DFT results

Sc3Ga (Pm-3m) | optPBE-vdW | volume of the unit cell (4 atoms) 83.96 Å³
Zr4Si4Te2SeS (Aem2) | DFT-PBEsol | volume of the unit cell 926.5 Å³ | number of formula units Z 4
C2N2S2Se (Pnma) | r²SCAN+D3(BJ)-ATM | volume of the unit cell (28 atoms) 543.2 Å³
ScFeO3 (scandium iron oxide) (P4mm) | MACE-MPA-0 (machine-learned potential) (remark: not the ground state) | volume of the unit cell (Z = 1) 64.24 Å³ | volume per atom 12.85 Å³
cubic VN | r²SCANh | volume of the unit cell 73.04 Å³ | number of formula units Z 4 | volume per atom 9.130 Å³
Sr3Cd2P4 (strontium cadmium phosphide) (C2/m) | PET-MAD-S 1.6 (machine-learned potential) | volume of the unit cell 447.0 Å³ | number of atoms in the cell 18 | volume per atom 24.83 Å³
Sr4AsNbO8 (C2/m) | SevenNet-l3i5 (machine-learned potential) | volume of the unit cell (28 atoms) 426.9 Å³ | volume per atom 15.25 Å³
Sr2Cr2O7 (C2/m) | r²SCAN+U | volume of the unit cell (Z = 2) 357.3 Å³